According to HSE06, Rb₃NaCe₃Se₈ (R3̄m, rhombohedral) has a calculated E_g (direct) of 1.62 eV, a calculated E_g (with SOC) of 1.47 eV and a calculated lowest direct bandgap including spin-orbit interaction of 1.51 eV. At the r2SCAN level, Zr₆₆.₇Fe₁₆.₆Ni₁₆.₆ glass (at.%) (remark: a learned potential made the glass; this method failed its lab check) shows a phononic thermal conductivity k_ph at room temperature of 0.62 W/(m K). At the r2SCAN+rVV10 level, TlIn2NpI6 (R3) shows a magnitude of the Np spin magnetic moment with spin-orbit coupling of 3.71 Bohr magnetons and a total spin magnetic moment with spin-orbit coupling of 3.88 μB per formula unit. At the LAK level, Sc₂IrZn (Fm3̄m, cubic) shows a V/N of 18 Å3/atom. At the r2SCAN level, Ti₃W₂N₆ (R3̄m, rhombohedral) shows a total magnetic moment per atom of 0.0 μB/atom. At the r2SCAN level, RbPaVO₅ (C2/c, monoclinic) shows a magnitude of the V spin magnetic moment with spin-orbit coupling of 0.67 Bohr magnetons and a total spin magnetic moment with spin-orbit coupling of 0.99 μB per formula unit. At the r2SCAN+rVV10 with HSE06 band edges level, interstitial H in CuTiPSe5 (P-1) shows a ZPL energy for hole capture by the 0 charge state of 0.72 eV, a relaxation energy E_rel (hole capture, initial charge 0) of 0.17 eV, an average phonon energy ⟨ħω⟩ for hole trapping at a defect of charge 0 of 31 meV, a lower limit of the Huang-Rhys parameter for hole capture at q = 0 of 5.3, a classical NMP hole-capture barrier (initial charge state 0) of 0.47 eV and an emission maximum assuming radiative hole capture by a center of charge 0 of 0.56 eV. At the r2SCAN+rVV10 level, CdGaAsO (R3̄, rhombohedral) shows a V/N of 21 Å3/atom. At the r2SCAN level, Ag3IrF8 (C2) shows a d ln M/d ln V of 0.22 and a B of 28.1 GPa. According to r2SCAN, lutetium orthovanadate (Cmcm, orthorhombic) has a V_zz at the Lu nucleus of 16.1 ×10²¹ V/m², a η of the EFG at Lu of 0.31, an abs(C_Q) for Lu of 1362 MHz, a maximum lutetium nuclear quadrupole resonance (NQR) frequency of 289 MHz, a V_zz at the V nucleus of 1.32 ×10²¹ V/m² and a η of the EFG at V of 0.10. At the r2SCAN+rVV10 level, Pbcn Mo2C(111) on Pbcn W2C(111) shows a work of interfacial separation of 6.91 J/m², a shortest nearest-neighbor distance across the interface of 2.09 angstrom and a ΔΦ (Mo₂C relative to W₂C) of -0.304 eV. At the r2SCAN with HSE06 band edges level, Hᵢ in SrSc₂(SeO₃)₄ (P1̄, triclinic) shows a ZPL energy for hole capture by the -1 charge state of 3.05 eV, a relaxation energy E_rel (hole capture, initial charge -1) of 1.47 eV, an average phonon energy ⟨ħω⟩ for hole trapping at a defect of charge -1 of 47 meV, a lower limit of the Huang-Rhys parameter for hole capture at q = -1 of 31.3, a classical NMP hole-capture barrier (initial charge state -1) of 0.42 eV and an emission maximum assuming radiative hole capture by a center of charge -1 of 1.58 eV.